DFT results

NaV2O4 (Pmmn) | r2SCAN+U | valence band edge splitting ΔEv between spin channels 2.52 eV | fully spin-polarised energy range at the bottom of the conduction band 0.81 eV
BiMgMnO6 (P-1) | r²SCAN | valence band edge splitting ΔEv between spin channels 0.15 eV | fully spin-polarised energy range at the bottom of the conduction band 1.45 eV
Ra₂PtPuO₆ (Fm3̄m) | r2SCAN+U | valence band edge splitting ΔEv between spin channels 0.28 eV | fully spin-polarised energy range at the bottom of the conduction band 0.90 eV
Ba3F8 (Cm) | r²SCAN | valence band edge splitting ΔEv between spin channels 0.06 eV | fully spin-polarised energy range at the bottom of the conduction band 6.18 eV
CaEuI₄ (P2/m) | r2SCAN+rVV10 | valence band edge splitting ΔEv between spin channels 2.57 eV | fully spin-polarised energy range at the bottom of the conduction band 0.30 eV
Cs₂RhCl₆ (Fm3̄m) | r2SCAN+rVV10 | valence band edge splitting ΔEv between spin channels 0.25 eV | fully spin-polarised energy range at the bottom of the conduction band 1.66 eV
CuCoBr₄ (I4̄) | r2SCAN+U+rVV10 | valence band edge splitting ΔEv between spin channels 0.14 eV | fully spin-polarised energy range at the bottom of the conduction band 2.07 eV
AgPtF6 (P-1) | r²SCAN | valence band edge splitting ΔEv between spin channels 0.14 eV | fully spin-polarised energy range at the bottom of the conduction band 2.33 eV
C₂H₈CuMoN₂O₄ (P2₁/c) | r2SCAN+rVV10 | valence band edge splitting ΔEv between spin channels 0.09 eV | fully spin-polarised energy range at the bottom of the conduction band 1.51 eV
CsEuCr₂O₈ (P3̄m1) | r²SCAN | valence band edge splitting ΔEv between spin channels 0.37 eV | fully spin-polarised energy range at the bottom of the conduction band 2.08 eV
SrPaMo₂O₈ (I4̄) | r2SCAN+U | valence band edge splitting ΔEv between spin channels 2.26 eV | fully spin-polarised energy range at the bottom of the conduction band 0.33 eV
C₁₀H₂₀CuN₂O₆ (P2₁/c) | r2SCAN+rVV10 | valence band edge splitting ΔEv between spin channels 0.14 eV | fully spin-polarised energy range at the bottom of the conduction band 2.35 eV